Computed values

GGA-PBEsol run on BaMgAg2Ga (Imm2) finished: electronic density of states near the Fermi level (within about 0.2 eV) = 0.626 states/eV per atom, polarization-averaged intraband plasma energy = 4.478 eV, direction-averaged resistivity scaling figure of merit (ρ0λ) = 14.83 10⁻¹⁶ Ω m²
r²SCAN run on CaPt2 (#194) finished: enthalpy of formation = -0.96 eV per atom